DFT results

r2SCAN meta-GGA run on MgZnS2 in Pmc21, (010) surface plane, ZnS-terminated, with MgS beneath finished: vertical relaxation of surface zinc (negative towards the centre of the slab) = -0.53 Å, vertical relaxation of surface sulfur (negative towards the centre of the slab) = 0.11 Å
r²SCAN+U run on manganous sulfate (MnSO4) in Cmcm, (110) surface plane, O-terminated, with S and 2 O beneath finished: vertical relaxation of surface oxygen (negative towards the centre of the slab) = -0.08 Å
r2SCAN meta-GGA run on RbY(SeO3)Cl2 in P-1, (010) surface plane, O-terminated, with Cl beneath finished: vertical relaxation of surface oxygen (negative towards the centre of the slab) = -0.14 Å
r2SCAN meta-GGA run on MgH2Se2O8 in P21/c, (001) surface, ending in O over H, O (out of SeO), Se (out of SeO), O and O finished: vertical relaxation of surface oxygen (negative towards the centre of the slab) = -0.14 Å
r2SCAN meta-GGA run on Ba4Sr8Ca in R-3m, (0001) surface plane, Ba-terminated, with Sr, Sr, Sr, Ba and Sr beneath finished: vertical relaxation of surface barium (negative towards the centre of the slab) = 0.13 Å
r²SCAN+rVV10 run on Al2SbAs in P-4m2, (112) surface, ending in Al over AlSbAs finished: vertical relaxation of surface aluminum (negative towards the centre of the slab) = -0.55 Å
r²SCAN+rVV10 run on RhTe6Br3 in R-3c, (10-10) surface plane, Br-terminated, with Te, Te, Te and RhBr beneath finished: vertical relaxation of surface bromine (negative towards the centre of the slab) = 0.00 Å
r2SCAN meta-GGA run on D03 triiron aluminide, (111) surface plane, terminated by a half-occupied layer of Fe, with Fe and Al beneath finished: vertical relaxation of surface iron (negative towards the centre of the slab) = -0.24 Å
r2SCAN meta-GGA run on La2AgSn2 in C2/m, (010) surface plane, La2AgSn2-terminated, with La2AgSn2 beneath finished: vertical relaxation of surface lanthanum (negative towards the centre of the slab) = -0.12 Å, vertical relaxation of surface silver (negative towards the centre of the slab) = -0.08 Å
r2SCAN meta-GGA run on cubic perovskite rubidium trifluorocadmate, (210) surface plane, terminated by a half-occupied layer of RbF, with CdF2 beneath finished: vertical relaxation of surface rubidium (negative towards the centre of the slab) = -0.32 Å, vertical relaxation of surface fluorine (negative towards the centre of the slab) = -0.23 Å
r²SCAN+rVV10 run on C7H14AgF3O3S4Si in P21, (10-1) surface plane, F-terminated, with 2 H (out of H4F), a half-occupied layer of H2C4O2, O, H2F (out of H4F), SF, S, C and 2 H beneath finished: vertical relaxation of surface fluorine (negative towards the centre of the slab) = 0.09 Å
r2SCAN meta-GGA run on Nb2NiP in P21/m, (001) surface plane, Nb-terminated, with P beneath finished: vertical relaxation of surface niobium (negative towards the centre of the slab) = -0.38 Å
r²SCAN+rVV10 run on CsOH·3H2O in P21/c, (10-1) surface plane, H-terminated, with CsH beneath finished: vertical relaxation of surface hydrogen (negative towards the centre of the slab) = -0.98 Å
r2SCAN meta-GGA run on AlRhO3 in P63/mmc, (0001) surface plane, terminated by a half-occupied layer of AlO, with O beneath finished: vertical relaxation of surface oxygen (negative towards the centre of the slab) = 0.33 Å, vertical relaxation of surface aluminum (negative towards the centre of the slab) = -0.33 Å
r2SCAN meta-GGA run on CuIr2O6 in P42/mnm, (001) surface plane, terminated by a half-occupied layer of CuO2, with IrO2 beneath finished: vertical relaxation of surface oxygen (negative towards the centre of the slab) = -0.11 Å, vertical relaxation of surface copper (negative towards the centre of the slab) = -0.14 Å
r2SCAN meta-GGA run on Hg2ZnS3 in Cmc21, (110) surface plane, S-terminated, with HgZnS beneath finished: vertical relaxation of surface sulfur (negative towards the centre of the slab) = 0.04 Å